Within SevenNet-0+D3(BJ) (machine-learned potential), YInGa<sub>2</sub>O<sub>6</sub> [P-3m1] is found to have a unit-cell volume (Z = 1) of 121.9 Å³. Within r2SCAN meta-GGA, HfTaB3 [Cmcm] is found to have a cell volume V of 208.2 Å³, a number of formula units Z of 4 and a volume per atom of 10.41 Å³. Within DFT (PBEsol), TaWCo<sub>3</sub> [Cc] is found to have a conventional cell volume (Z = 4) of 252.0 Å³. TaTi<sub>2</sub>Al<sub>4</sub> [I4/mmm] was studied in r2SCAN meta-GGA, where its volume of the conventional unit cell (14 atoms) equals 226.4 Å³. Pt<sub>2</sub>PdMn<sub>3</sub> [P3m1] was studied in DFT (PBEsol) (remark: not the ground state), where its volume of the conventional unit cell equals 83.03 Å³ and its number of atoms in the cell equals 6. TaW<sub>4</sub>Nb<sub>3</sub> [Cmmm] was studied in AM05, where its unit cell volume equals 262.8 Å³, its number of formula units Z equals 2 and its volume per atom equals 16.43 Å³. HgC<sub>4</sub>N<sub>2</sub>H<sub>4</sub>Br<sub>2</sub> [C2/m] was studied in HSE06 hybrid DFT (remark: doubtful: this method may have relaxed the cell to another structure than the given one), where its cell volume equals 462.3 Å³ and its number of atoms in the cell equals 26. TiPt<sub>3</sub>Cu<sub>2</sub> [P2/m] was studied in r2SCAN meta-GGA, where its unit cell volume (6 atoms) equals 83.81 Å³. Within SevenNet-0 (machine-learned potential), La<sub>2</sub>Fe<sub>2</sub>O<sub>3</sub>S<sub>2</sub> [I4/mmm] is found to have a unit-cell volume (18 atoms) of 302.4 Å³. rock-salt NaBr [Fm-3m] was studied in DFT (PBEsol), where its unit-cell volume equals 207.0 Å³ and its number of formula units Z equals 4. Fe<sub>2</sub>PdNi<sub>9</sub> [Cmmm] was studied in DFT (PBEsol), where its conventional cell volume (Z = 2) equals 262.0 Å³ and its volume per atom equals 10.92 Å³. Within r2SCAN meta-GGA, Mg<sub>5</sub>ZrTa<sub>3</sub> [C2] is found to have a cell volume V (Z = 2) of 370.4 Å³ and a volume per atom of 20.58 Å³. Co<sub>2</sub>FeSi [Fm-3m] was studied in r2SCAN meta-GGA, where its cell volume equals 175.7 Å³ and its number of atoms in the cell equals 16. Within PET-MAD-S 1.6 (machine-learned potential), Nb<sub>2</sub>WMo [Cmmm] is found to have a conventional cell volume (8 atoms) of 134.9 Å³. Lu<sub>2</sub>PtZn [Fm-3m] was studied in r2SCAN meta-GGA, where its volume of the unit cell equals 321.3 Å³ and its number of formula units Z equals 4. Within SevenNet-0 (machine-learned potential), As<sub>2</sub>O<sub>2</sub>Te [I4/mmm] (remark: doubtful: it relaxed to a cell whose proportions differ from the given one's by over 8%) is found to have a unit cell volume of 182.9 Å³ and a number of atoms in the cell of 10. Within r2SCAN meta-GGA, TiNbRu<sub>3</sub>Al [Amm2] is found to have a cell volume V of 174.3 Å³ and a number of formula units Z of 2. Within r²SCAN+D4, TiO<sub>2</sub> (titania) [P4/nmm] is found to have a unit cell volume of 62.76 Å³ and a number of atoms in the cell of 6. HgTe (mercuric telluride) [P6<sub>4</sub>22] was studied in DFT (PBE), where its cell volume equals 197.5 Å³ and its number of formula units Z equals 3. Within r2SCAN meta-GGA, CdY<sub>2</sub>Ag [Fm-3m] is found to have a volume of the conventional unit cell of 399.4 Å³, a number of formula units Z of 4 and a volume per atom of 24.96 Å³. C<sub>6</sub>H<sub>18</sub>Si<sub>2</sub>Se [C2/c] was studied in r²SCAN+rVV10, where its unit cell volume (108 atoms) equals 1094 Å³. Within r²SCAN+U, RbMnCl<sub>4</sub> [R-3] is found to have a cell volume V (hexagonal axes) of 1524 Å³ and a number of atoms in the cell of 54. Within DFT (PBEsol), Nb3CoRu2Si3 [Amm2] is found to have a volume of the unit cell (18 atoms) of 252.5 Å³ and a volume per atom of 14.03 Å³. Fe<sub>13</sub>Zn<sub>3</sub> [Amm2] was studied in r2SCAN meta-GGA, where its cell volume (Z = 2) equals 385.3 Å³. Within DFT-LDA, CoNi<sub>2</sub>Cu [P2/m] is found to have a unit cell volume of 40.80 Å³ and a number of formula units Z of 1. Al<sub>4</sub>P<sub>3</sub>N [R3m] was studied in GFN1-xTB (tight binding), where its conventional cell volume (hexagonal axes) equals 465.8 Å³ and its number of formula units Z equals 3. K2Te [Fm-3m] was studied in r2SCAN meta-GGA, where its unit cell volume (12 atoms) equals 548.2 Å³. BaMgAg [I4/mmm] was studied in r2SCAN meta-GGA, where its volume of the conventional unit cell (12 atoms) equals 382.9 Å³. NaLaTi<sub>2</sub>O<sub>6</sub> (sodium lanthanum titanate) [I-42m] was studied in MACE-MPA-0 (machine-learned potential), where its unit cell volume equals 236.1 Å³, its number of formula units Z equals 2 and its volume per atom equals 11.80 Å³. CdIn<sub>2</sub>SiN<sub>4</sub> [I-42m] was studied in HSE06 hybrid DFT, where its unit cell volume equals 216.1 Å³ and its number of formula units Z equals 2. Within r²SCAN+SOC, Zr<sub>2</sub>NbC [P-6m2] is found to have a cell volume V (Z = 2) of 140.2 Å³. Within r2SCAN meta-GGA, LiGdMo<sub>2</sub>O<sub>8</sub> (lithium gadolinium molybdate) [I-4] is found to have a volume of the conventional unit cell of 298.6 Å³ and a number of formula units Z of 2.